Simulation summary

- CHf4PSi2 (P-3m1): DFT (r2SCAN) conventional cell volume (8 atoms) 135.2 Å³
- Sc4Fe (I4/m): DFT (r2SCAN) unit cell volume 210.3 Å³, number of atoms in the cell 10, volume per atom 21.03 Å³
- zirconium tin oxide (ZrSnO4) (Pmma): DFT (r2SCAN) unit-cell volume 299.9 Å³, number of atoms in the cell 24, volume per atom 12.50 Å³
- gold selenide (Au3Se2) (P-421m): DFT (PBEsol) unit cell volume 218.0 Å³, number of formula units Z 2
- strontium iridium rhodium oxide (SrIrRhO6) (P-31c): DFT (r2SCAN) volume of the conventional unit cell (Z = 2) 250.3 Å³
- K2VF5·H2O (C2/c): r2SCAN+U cell volume V 596.6 Å³, number of formula units Z 4
- Bi2GeHg (P3m1): PET-MAD-S 1.6 (machine-learned potential) unit cell volume (Z = 1) 143.7 Å³
- 1T-SnSe2 (P-3m1): MS2 conventional cell volume 84.48 Å³, number of formula units Z 1
- BIn2OZr4 (P-3m1): DFT (r2SCAN) unit-cell volume 149.4 Å³, number of atoms in the cell 8, volume per atom 18.67 Å³
- magnesium cadmium zinc telluride (MgCd2ZnTe4) (Cm): DFT (PBE) cell volume V 545.0 Å³, number of formula units Z 2
- barium platinum ruthenium oxide (Ba2Pt3RuO12) (R-3m): DFT (r2SCAN) cell volume (hexagonal axes, 54 atoms) 746.8 Å³
- CoPt2PdSi4 (Pm): PET-OMat-S (machine-learned potential) volume of the unit cell (8 atoms) 114.6 Å³